## orthorhombic BiTi8O7(010)/hexagonal Ti2AlC(0001)
r2SCAN+rVV10 results
work of separation (WoS): 3.41 J/m2
shortest film–substrate distance: 2.34 Å
work function difference (film minus the substrate): -1.63 eV

## hexagonal MoC(10-10)/hexagonal Be(0001)
r2SCAN+rVV10 results
work of separation (WoS): 4.57 J/m2
shortest film–substrate distance: 1.72 Å
work function difference (film minus the substrate): -0.0790 eV

## bcc Li(110)/tetragonal Ta5Ge3(110), lattice match 4
r2SCAN+rVV10 results
work of separation (WoS): 2.31 J/m2
shortest film–substrate distance: 2.43 Å
work function difference (film minus the substrate): -1.58 eV

## cubic HfO2(110)/rhombohedral ZnSnF6(01-12)
r2SCAN+rVV10 results
work of separation (WoS): 1.28 J/m2
shortest film–substrate distance: 1.86 Å
interfacial dipole: -2.38 eV

## CoAl(110) on W2C(101) (ζ-Fe2N structure)
r2SCAN+rVV10 results
interfacial cleavage energy: 3.87 J/m2
W_adh (upper limit 2 × metal surface energy): 3.87 J/m2
contact angle (CA): 63.4 °
interfacial distance: 1.89 Å

## cubic CaTe(100)/cubic Si(110), lattice match 4
r2SCAN+rVV10 results
work of separation (WoS): 0.798 J/m2
shortest film–substrate distance: 2.78 Å
interfacial dipole: -2.04 eV

## cubic VN(100)/zircon-type CaCrO4(101)
r2SCAN+rVV10 results
remark: this method failed a lab check: work of separation
work of separation (WoS): 1.21 J/m2

## cubic SrO(100)/rhombohedral CaSnF6(11-20)
r2SCAN+rVV10 results
work of separation (WoS): 0.55 J/m2
shortest film–substrate distance: 2.16 Å
interfacial dipole: -0.61 eV